Simulation summary

## K$_{2}$FeNiF$_{6}$ [Pbam]
r²SCAN results
largest spin moment on one atom: 3.650 μB

## KAgVO$_{3}$ [Cmcm]
PBE+U results
largest spin moment on one atom: 1.070 μB